Computed values

Calculations on AuKNa<sub>2</sub>O<sub>2</sub> (space group Pnnm) (T/K = 300) with DFT (r2SCAN) yield a phonon thermal conductivity in the a direction inside one 100 nm grain of 1.9 W m-1 K-1, a lattice thermal conductivity along the b axis within a single 100 nm grain of 1.6 W m-1 K-1 and a c-axis κ<sub>ph</sub> within one 100 nm crystallite of 2.0 W m-1 K-1. Calculations on Na3BaSr2Sb3 (space group Amm2) (at 600 K) with r2SCAN+rVV10 yield a phonon thermal conductivity in the a direction inside one 100 nm grain of 1.1 W m-1 K-1, a lattice thermal conductivity along the b axis within a single 100 nm grain of 0.86 W m-1 K-1 and a c-axis κ<sub>ph</sub> within one 100 nm crystallite of 0.85 W m-1 K-1. Calculations on Gd<sub>2</sub>O<sub>6</sub>W (space group P2/c) (T/K = 300) with DFT (r2SCAN) yield a phonon thermal conductivity in the a direction inside one 100 nm grain of 2.6 W m-1 K-1, a lattice thermal conductivity along the b axis within a single 100 nm grain of 3.3 W m-1 K-1 and a c-axis κ<sub>ph</sub> within one 100 nm crystallite of 2.7 W m-1 K-1. Calculations on CoN<sub>2</sub>Sr<sub>2</sub> (space group I4/mmm) (T/K = 600) with DFT (r2SCAN) yield a phonon thermal conductivity in the a direction inside one 100 nm grain of 2.6 W m-1 K-1, a lattice thermal conductivity along the b axis within a single 100 nm grain of 2.6 W m-1 K-1 and a c-axis κ<sub>ph</sub> within one 100 nm crystallite of 3.8 W m-1 K-1. With r2SCAN+rVV10, we obtain for CaS<sub>2</sub>Sr (space group P4/nmm) (T/K = 600) a phonon thermal conductivity in the a direction inside one 100 nm grain of 3.8 W m-1 K-1, a lattice thermal conductivity along the b axis within a single 100 nm grain of 3.8 W m-1 K-1 and a c-axis κ<sub>ph</sub> within one 100 nm crystallite of 2.1 W m-1 K-1. With DFT (r2SCAN), we obtain for CaGa<sub>2</sub>N<sub>2</sub>Sr (space group P4mm) (T/K = 600) (remark: metallic, and in good metals electrons carry most of the heat; the lattice part leaves out scattering by electrons, so may be too high) a phonon thermal conductivity in the a direction inside one 100 nm grain of 1.2 W m-1 K-1, a lattice thermal conductivity along the b axis within a single 100 nm grain of 1.2 W m-1 K-1 and a c-axis κ<sub>ph</sub> within one 100 nm crystallite of 0.77 W m-1 K-1.